Compound, Symmetry, Theory, "Unit-cell volume (hexagonal axes, 24 atoms) [Å³]"
Ta2Zr2C3Si, "R3m, No. 160", PBE, 326.5